Within r2SCAN, Cs3ZnF6 [P-1, No. 2] is found to have a unit cell volume of 205.9 Å³ and a number of atoms in the cell of 10. Within r2SCAN+rVV10, YNbPd2Se5 [P21/c, No. 14] is found to have a unit cell volume (72 atoms) of 1570 Å³ and a volume per atom of 21.81 Å³. Within r2SCAN, trinickel phosphide (Ni3P) [I-4, No. 82] is found to have a unit cell volume of 340.2 Å³ and a number of formula units Z of 8. Within PBEsol, K2SnSe3 [P-1] is found to have a unit cell volume of 394.3 Å³, a number of formula units Z of 2 and a volume per atom of 32.86 Å³. Within PET-OMat-S (machine-learned potential), CaCu5-type SrCu5 [P6/mmm] is found to have a unit cell volume of 96.47 Å³ and a number of atoms in the cell of 6. Within HSE06, Ti2ZnGe [P4/mmm, No. 123] is found to have a unit cell volume (Z = 1) of 60.86 Å³ and a volume per atom of 15.21 Å³. V2MoSi [Ama2] was studied in HSEsol, where its unit cell volume equals 206.7 Å³, its number of atoms in the cell equals 16 and its volume per atom equals 12.92 Å³. B20 RuGe [P213, No. 198] was studied in PBEsol, where its unit cell volume (8 atoms) equals 115.7 Å³. Within PBEsol, CrNi3Se2S2 [Cmm2, No. 35] is found to have a unit cell volume (Z = 2) of 283.3 Å³. Within CHGNet 0.3.0+D3(BJ) (machine-learned potential), Ga4P3Bi [Amm2, No. 38] is found to have a unit cell volume of 354.4 Å³, a number of atoms in the cell of 16 and a volume per atom of 22.15 Å³. TiAlSe [P4/nmm, No. 129] was studied in optPBE-vdW, where its unit cell volume equals 107.6 Å³ and its number of formula units Z equals 2. Within AM05, CsRbRuCl4Br2 [I-4m2] is found to have a unit cell volume (Z = 2) of 549.0 Å³. Ca2YTaO6 [I4/m] was studied in r2SCAN, where its unit cell volume (Z = 2) equals 267.8 Å³. Within TM, InGa2Al2N5 [R3m, No. 160] is found to have a unit cell volume (hexagonal axes) of 354.5 Å³ and a number of atoms in the cell of 30. CdTlAs [P4/nmm, No. 129] was studied in r2SCAN+rVV10, where its unit cell volume equals 155.8 Å³, its number of formula units Z equals 2 and its volume per atom equals 25.97 Å³. Within r2SCAN, BaNi2Zn [R-3m, No. 166] is found to have a unit cell volume (hexagonal axes, Z = 3) of 247.4 Å³. Ru4Ni2Al3Ga3 [I4/mmm, No. 139] was studied in r2SCAN, where its unit cell volume equals 309.9 Å³ and its number of atoms in the cell equals 24. VSi6C7 [R3m, No. 160] was studied in PBE, where its unit cell volume (hexagonal axes, 42 atoms) equals 449.4 Å³. Within r2SCAN, Ni5Ga3 [Pbam] is found to have a unit cell volume of 184.0 Å³ and a number of atoms in the cell of 16. Within SevenNet-l3i5 (machine-learned potential), Ba2Bi2NiTe2O12 [R-3, No. 148] is found to have a unit cell volume (hexagonal axes) of 806.6 Å³ and a number of atoms in the cell of 57. Within r2SCANh, NdNbO4 [P2/c] is found to have a unit cell volume (12 atoms) of 157.8 Å³ and a volume per atom of 13.15 Å³. MgMnBrCl3 [Cc, No. 9] was studied in r2SCAN+U+rVV10, where its unit cell volume (Z = 4) equals 547.4 Å³. Within r2SCAN+rVV10, YAgS2 [I41md] is found to have a unit cell volume (Z = 4) of 346.1 Å³ and a volume per atom of 21.63 Å³. Within PBEsol, CdHg2ZnS4 [P3m1, No. 156] is found to have a unit cell volume of 188.8 Å³, a number of formula units Z of 1 and a volume per atom of 23.60 Å³.